Calculated properties

formula & space group & system & theory & remark & result \\
\hline
K$_{3}$NpO$_{2}$F$_{5}$ & I4$_{1}$/a & O 1s XPS peak, reference: IrO2, in space group 136 & DFT (r2SCAN) & - & ΔBE (initial-state contribution) -2.11 eV \\
Sr$_{2}$Ag$_{4}$InSn$_{3}$ & P$\bar{4}$m2 & - & DFT (r2SCAN) & - & atomic volume 25.4 Å3/atom \\
ZrCo$_{5}$B$_{2}$ & Immm & - & DFT (r2SCAN) & - & E$_{form}$ -0.24 eV atom⁻¹ \\
ScIrF$_{6}$ & R$\bar{3}$ & - & DFT (r2SCAN) & - & effective hole mass parallel to the ab plane 18 m₀; hole eff. mass (c direction) 7.0 m₀ \\
Si$_{2}$HI & P2$_{1}$ & - & r2SCAN+rVV10 & - & calculated energy band gap 1.34 eV \\
Ta$_{2}$VCo$_{9}$ & P4/mmm & - & DFT (r2SCAN) & - & (ρλ)_max (worst transport axis) 27.5 ×10⁻¹⁶ Ω m²; transport spin polarization -34 % \\
Ba3In2As4 & C2/c & - & r2SCAN+rVV10 shifted to the HSE06 gap & - & static refractive index n(0) 3.09; ε$_{inf}$ 9.55; refractive index at a wavelength of 589 nm 4.11; Δn (long-wavelength limit) 0.213; Δn(589 nm) 0.484; energy at which direct absorption first reaches 1 per micrometre 1.57 eV \\
Na3SmSc2Te6 & C2/m & - & r2SCAN+rVV10 & - & E$_{form}$ -1.46 eV atom⁻¹ \\
Fr$_{2}$Li$_{2}$CoO$_{4}$ & P$\bar{1}$ & - & r2SCAN+U & - & E$_{form}$ -1.56 eV atom⁻¹ \\
Sr$_{2}$CaPd$_{3}$Pt$_{6}$ & R$\bar{3}$m & - & DFT (r2SCAN) & - & elastic constant C$_{11}$ 227 GPa; elastic constant C$_{12}$ 106 GPa; elastic constant C$_{13}$ 91.6 GPa; elastic constant C$_{33}$ 225 GPa; elastic constant C$_{44}$ 47.8 GPa; elastic constant C$_{14}$ 6.8 GPa \\
BaRh$_{2}$InGa & P4/nmm & - & DFT (r2SCAN) & - & Ba 5d partial density of states at the Fermi level per eV per Ba atom 0.33; Rh 4d partial density of states at the Fermi level per eV per Rh atom 0.45; In 5s partial density of states at the Fermi level per eV per In atom 0.10; In 5p partial density of states at the Fermi level per eV per In atom 0.32; Ga 4s partial density of states at the Fermi level per eV per Ga atom 0.056; Ga 4p partial density of states at the Fermi level per eV per Ga atom 0.46 \\
P63/m Si3N4(10-10) on R-3m RbLaO2(10-14), fit 2 & - & - & r2SCAN+rVV10 with HSE06 band edges & - & E$_{v}$(film) - E$_{v}$(substrate) 0.998 eV; E$_{c}$(film) - E$_{c}$(substrate) 2.04 eV \\
Zr2Au2C & R-3m & - & vdW-DF3-opt2 & - & electronic density of states near the Fermi level (within about 0.2 eV) 0.454 states/eV per atom \\
a-Sb$_{53}$Te$_{47}$ & - & - & r2SCAN+rVV10 & a learned potential made the glass; this method failed its lab check; its conductivities tend to be low & thermal conductivity (Allen-Feldman, 600 K) 0.164 W/m-K \\
vaterite LuBO3 & C2/c & - & r2SCAN+U, at the ground state's structure & - & estimated depth of the Ce³⁺ 5d level below the conduction band edge 1.28 eV \\
CuRb2TaTe4 & #70 & - & r2SCAN+rVV10 & - & calculated E$_{g}$^dir (with SOC) 1.40 eV \\
K$_{2}$PuTiTe$_{4}$ & P2/m & - & r2SCAN+rVV10 & - & site-resolved magnetic moment (Pu) 4.94 μ_B; site-resolved magnetic moment (Ti) 1.01 μ_B \\
C$_{6}$H$_{26}$As$_{2}$Mn$_{3}$N$_{8}$S$_{6}$ & P$\bar{1}$ & - & r2SCAN+rVV10 & - & arsenic electric field gradient (V$_{zz}$) -19.1 ×10²¹ V/m²; asymmetry parameter of the electric field gradient at As 0.04; modulus of the arsenic nuclear quadrupole coupling e²Qq/h 144 MHz; highest As NQR frequency 71.9 MHz \\
SrInAlS4 & Cmcm & - & r2SCAN+rVV10 & - & conduction-band density-of-states effective mass 0.33 m₀; 300 K effective density of conduction-band states N$_{C}$ 4.7e+18 cm^-3; energy distance from the lowest conduction band to the next 0.66 eV; effective mass of holes 1.5 m₀; hole density-of-states effective mass 2.9 m₀; N$_{v}$ at room temperature 1.3e+20 cm^-3 \\
C15H16FeO2 & P21 & - & r2SCAN+rVV10 & - & mean Bader atomic volume of iron 10.1 Å^3; mean Bader atomic volume of hydrogen 6.5 Å^3; mean Bader atomic volume of carbon 9.6 Å^3; mean Bader atomic volume of oxygen 16.6 Å^3 \\
Cd$_{2}$ZnSSe$_{2}$ & Cmc2$_{1}$ & uniaxially strained by +2.4% along [100] & DFT (PBEsol) & - & atomic volume 25.1 Å3/atom \\
LaAg$_{3}$Al$_{2}$ & P6/mmm & - & DFT (r2SCAN) & - & shear modulus of elasticity 27.6 GPa; Young's modulus E 74.9 GPa; Poisson ratio (ν) 0.36; calculated density 7.06 g/cm³; bulk modulus B 87.3 GPa; universal elastic anisotropy index 1.5 \\
Zr$_{3}$C$_{2}$H & P$\bar{3}$m1 & - & DFT (r2SCAN) & the magnetic order is undecided & largest atomic magnetic moment 0.09 μ_B; μ_0M_s 0.09 T; magnitude of the spin polarization at the Fermi level 50 % \\
tetragonal Na$_{3}$PS$_{4}$ (100) surface & P$\bar{4}$2$_{1}$c & top layer S, then S and Na$_{3}$P, from the bulk band edges & hybrid DFT (HSE06) & - & surface ionization energy 6.41 eV \\
CuGeAsS & R3m & - & hybrid DFT (HSE06) & - & E$_{form}$ -0.29 eV atom⁻¹ \\
1L-phosphorene in contact with ZrSiTe & - & - & r2SCAN+rVV10 & - & work of separation without relaxation 0.313 J m-2; equilibrium interlayer distance d$_{eq}$ 3.472 Å; contact work function 4.895 eV; ΔE$_{vac}$ on adding the sheet 0.019 eV \\
Na$_{2}$Ag$_{2}$SeTe & P$\bar{6}$m2 & - & hybrid DFT (HSE06) & doubtful: it includes the strain energy of another functional's geometry & E$_{form}$ -0.66 eV atom⁻¹ \\
C$_{12}$H$_{8}$AgF$_{6}$N$_{6}$P & P$\bar{1}$ & - & r2SCAN+rVV10 & has imaginary modes; without LO-TO splitting & highest Γ-point phonon frequency 3229 1/cm \\
β-Ga2O3 & C2/m & Zn on Ga's site next to Zn on Ga's site & hybrid DFT (HSE06) & the host may rearrange around Zn_Ga–Zn_Ga(+1) & binding energy (> 0 is attractive) for Fermi level at the host's own trapped hole's level 0.60 eV \\
LaPd$_{5}$ & F$\bar{4}$3m & at the lattice parameters of LaCu$_{5}$ & SevenNet-0 (machine-learned potential) & - & bulk modulus B$_{0}$ 263 GPa \\
BeGeN$_{2}$ & Pna2$_{1}$ & $\mathrm{Sb_{Ge}}$ & r2SCAN with HSE06 band edges & further charges may be stable & transition level (+1/-1) above E$_{v}$ 3.72 eV; transition level (+1/-1) below E$_{c}$ 1.31 eV \\
2H-YCuO2 & P63/mmc & interstitial O & hybrid DFT (HSE06) & - & acceptor level (0/-1) above E$_{v}$ 1.72 eV; acceptor level (0/-1) below E$_{c}$ 2.23 eV; double acceptor level (-1/-2) above E$_{v}$ 2.32 eV; double acceptor level (-1/-2) below E$_{c}$ 1.63 eV \\